First-principles data

r²SCAN+rVV10 with HSE06 band edges predicts that F on the Te site (F_Te) in SeTeZn2 [P3m1] (optimal growth conditions for forming the defect) has a formation energy (charge +1, Fermi level at VBM) of 0.36 eV, a formation energy (charge -1, Fermi level at VBM) of 2.73 eV and a formation energy (charge -2, Fermi level at VBM) of 5.09 eV. r²SCAN+rVV10 with HSE06 band edges predicts that Sb vacancy in chalcostibite CuSbS2 [Pnma] (in the growth that favours it most) (remark: further charges may be stable) has a formation energy (charge +1, Fermi level at VBM) of 2.01 eV, a formation energy (charge -1, Fermi level at VBM) of 2.78 eV and a formation energy (charge -3, Fermi level at VBM) of 3.69 eV. r²SCAN with HSE06 band edges gives O on the As site (O_As) in cubic As2Mg3 [Ia-3] (Wyckoff 24d, x = 0.27, y = 0, z = 0.25, optimal growth conditions for forming this defect) a formation energy (charge +1, Fermi level at VBM) of 0.97 eV, a formation energy (charge 0, Fermi level at VBM) of 2.56 eV and a formation energy (charge -1, Fermi level at VBM) of 4.37 eV. r²SCAN with HSE06 band edges gives antisite Hg on the Zn sublattice (Hg_Zn) in HgS2Zn [P-4m2] (optimal growth conditions for forming the defect) a formation energy (charge +2, Fermi level at VBM) of 0.49 eV, a formation energy (charge +1, Fermi level at VBM) of 0.44 eV and a formation energy (charge 0, Fermi level at VBM) of 0.09 eV. r²SCAN with HSE06 band edges predicts that Li on Zn's site in Mg3ZnO4 [P4/mmm] (in the growth that favours it most) (remark: further charges may be stable) has a formation energy (charge -1, Fermi level at VBM) of 1.32 eV. r²SCAN with HSE06 band edges gives Mg on Li's site in LiZn(CO3)(OH) [Pmn21] (in the growth that favours it most) (remark: further charges may be stable) a formation energy (charge +1, Fermi level at VBM) of -1.75 eV and a formation energy (charge -1, Fermi level at VBM) of 8.81 eV. r²SCAN with HSE06 band edges predicts that erbium incorporated on the indium sublattice in rhombohedral ZnInGaO4 (indium gallium zinc oxide) [R3m, rhombohedral] (defect formation energy minimized over growth conditions) (remark: further charges may be stable) has a formation energy (charge 0, Fermi level at VBM) of 0.40 eV. r²SCAN with HSE06 band edges gives the Al interstitial (Al_i) in ceria (CeO2) (optimal growth conditions for forming the defect) (remark: further charges may be stable) a formation energy (charge +3, Fermi level at VBM) of -4.52 eV and a formation energy (charge +2, Fermi level at VBM) of -1.64 eV. r²SCAN with HSE06 band edges gives Al on the Ge site (Al_Ge) in BaGeO6Te [P312] (optimal growth conditions for forming the defect) (remark: further charges may be stable) a formation energy (charge +1, Fermi level at VBM) of 1.35 eV, a formation energy (charge 0, Fermi level at VBM) of 1.08 eV and a formation energy (charge -1, Fermi level at VBM) of 3.00 eV. r²SCAN+rVV10 with HSE06 band edges gives F on the S site (F_S) in I-Cu2S4W (optimal growth conditions for forming the defect) a formation energy (charge +1, Fermi level at VBM) of 0.82 eV, a formation energy (charge 0, Fermi level at VBM) of 2.12 eV and a formation energy (charge -1, Fermi level at VBM) of 4.29 eV. r²SCAN with HSE06 band edges gives Ba vacancy in Ba3ZnPtO6 [R-3c] (in the growth that favours it most) (remark: further charges may be stable) a formation energy (charge -1, Fermi level at VBM) of 3.37 eV and a formation energy (charge -2, Fermi level at VBM) of 4.25 eV. r²SCAN with HSE06 band edges gives O vacancy in Lu2Mo3O12 [Pbcn] (site 8d at 0.24 0.32 0.48, in the growth that favours it most) a formation energy (charge +2, Fermi level at VBM) of -4.44 eV, a formation energy (charge +1, Fermi level at VBM) of -0.97 eV, a formation energy (charge 0, Fermi level at VBM) of 2.91 eV and a formation energy (charge -1, Fermi level at VBM) of 8.60 eV. r²SCAN+rVV10 with HSE06 band edges gives a missing O atom (V_O) in C12H10CdN2O8 [P2/c] (Wyckoff position 4g (0.25, 0.05, 0.2), in equilibrium with the host's decomposition products) (remark: Its formation energy is below zero at every Fermi level, so either the crystal takes up this defect in bulk, or a competing phase that would limit it isn't listed) a formation energy (charge 0, Fermi level at VBM) of -1.61 eV. r²SCAN with HSE06 band edges predicts that K on the Ba site (K_Ba) in BaO3Zr [I4/mcm] (optimal growth conditions for forming the defect) has a formation energy (charge +1, Fermi level at VBM) of 1.16 eV and a formation energy (charge -1, Fermi level at VBM) of 1.65 eV. r²SCAN with HSE06 band edges predicts that Ce on the Sc site (Ce_Sc) in pyrochlore-type O7Sc2Si2 (optimal growth conditions for forming the defect) has a formation energy (charge +1, Fermi level at VBM) of -1.41 eV and a formation energy (charge 0, Fermi level at VBM) of 1.89 eV. r²SCAN+rVV10 with HSE06 band edges gives the H interstitial (H_i) in BiInSe3 [R3m] (optimal growth conditions for forming the defect) a formation energy (charge +1, Fermi level at VBM) of 0.50 eV, a formation energy (charge 0, Fermi level at VBM) of 1.72 eV and a formation energy (charge -1, Fermi level at VBM) of 3.23 eV. r²SCAN with HSE06 band edges gives interstitial O in Ba2Bi2O7 [Imma] (in equilibrium with the phases into which the crystal would decompose) a formation energy (charge +2, Fermi level at VBM) of -0.44 eV, a formation energy (charge +1, Fermi level at VBM) of -0.26 eV and a formation energy (charge 0, Fermi level at VBM) of 0.67 eV. r²SCAN+rVV10 with HSE06 band edges gives a missing Se atom (V_Se) in In2Se6Zn3 [R3] (3a site, fractional coordinates 0, 0, 0.3, growth limit where the defect forms most readily) (remark: further charges may be stable) a formation energy (charge +2, Fermi level at VBM) of 0.32 eV and a formation energy (charge 0, Fermi level at VBM) of 2.36 eV. r²SCAN with HSE06 band edges gives Mg on the Ga site (Mg_Ga) in As4CdGa4S [R3m] (3a site, fractional coordinates 0, 0, 0.6, growth limit where the defect forms most readily) a formation energy (charge 0, Fermi level at VBM) of 1.29 eV and a formation energy (charge -1, Fermi level at VBM) of 1.33 eV. r²SCAN+rVV10 with HSE06 band edges gives interstitial Se (Se_i) in Cd4Se5Zn [R3m] (optimal growth conditions for forming the defect) a formation energy (charge +2, Fermi level at VBM) of 1.16 eV, a formation energy (charge +1, Fermi level at VBM) of 0.83 eV, a formation energy (charge -1, Fermi level at VBM) of 3.37 eV and a formation energy (charge -2, Fermi level at VBM) of 4.92 eV. r²SCAN+rVV10 with HSE06 band edges gives S vacancy in Ge2P2S6 [Pc] (site 2a at 0.97 0.23 0.55, in the growth that favours it most) (remark: further charges may be stable) a formation energy (charge +2, Fermi level at VBM) of 0.52 eV, a formation energy (charge +1, Fermi level at VBM) of 0.65 eV, a formation energy (charge 0, Fermi level at VBM) of 0.94 eV, a formation energy (charge -1, Fermi level at VBM) of 3.27 eV and a formation energy (charge -2, Fermi level at VBM) of 5.79 eV. r²SCAN+rVV10 with HSE06 band edges gives antisite Te on the Sb sublattice (Te_Sb) in tetradymite-type Sb2SeTe2 (optimal growth conditions for forming the defect) (remark: further charges may be stable) a formation energy (charge +1, Fermi level at VBM) of 0.48 eV, a formation energy (charge 0, Fermi level at VBM) of 0.79 eV and a formation energy (charge -1, Fermi level at VBM) of 1.06 eV. r²SCAN with HSE06 band edges gives antisite Ca on the Sr sublattice (Ca_Sr) in Ca4O5Sr [C2/m] (optimal growth conditions for forming the defect) (remark: Its formation energy is below zero at every Fermi level, so either the crystal takes up this defect in bulk, or a competing phase that would limit it isn't listed) a formation energy (charge 0, Fermi level at VBM) of -0.13 eV. r²SCAN with HSE06 band edges gives Cd vacancy in Cu2CdGeTeS3 [Cm] (in the growth that favours it most) a formation energy (charge 0, Fermi level at VBM) of 1.34 eV and a formation energy (charge -2, Fermi level at VBM) of 2.03 eV.